Within r2SCAN, Fr4Mg3H10 (Cmce) is found to have a unit cell volume (68 atoms) of 1317 Å³ and a volume per atom of 19.37 Å³.
Within r2SCAN, TiVP (Pnma) is found to have a unit cell volume (12 atoms) of 161.4 Å³.
Within PBEsol, Ti6CoPt (I4/mmm) is found to have a cell volume (Z = 2) of 242.6 Å³.
NdAlO3 (R-3c) was studied in HSE06, where its conventional cell volume (hexagonal axes, Z = 6) equals 316.8 Å³.
YAgO2 (P63/mmc) was studied in HSE06, where its unit cell volume equals 131.9 Å³ and its number of formula units Z equals 2.
LaMn3AlN4 (P42/m) was studied in r2SCAN, where its volume of the conventional unit cell equals 433.1 Å³ and its number of atoms in the cell equals 36.
GeSb2Te4 (R3m) was studied in optB88-vdW, where its unit cell volume (hexagonal axes) equals 700.6 Å³, its number of atoms in the cell equals 21 and its volume per atom equals 33.36 Å³.
RaMn2P2 (I4/mmm) was studied in r2SCAN, where its unit cell volume (10 atoms) equals 222.5 Å³ and its volume per atom equals 22.25 Å³.
Within r2SCAN, Sr2ZnCdO2Se2 (Cm) is found to have a unit cell volume of 357.6 Å³ and a number of atoms in the cell of 16.
Within PET-OMat-S (machine-learned potential), CaPbTi2O5S (Amm2) is found to have a volume of the conventional unit cell of 303.1 Å³ and a number of formula units Z of 2.
Within r2SCAN, NaCr2O4 (Fd-3m) is found to have a volume of the unit cell of 609.8 Å³ and a number of formula units Z of 8.
CdHg3Zn3S7 (R3m) was studied in r2SCAN, where its volume of the conventional unit cell (hexagonal axes) equals 969.0 Å³, its number of atoms in the cell equals 42 and its volume per atom equals 23.07 Å³.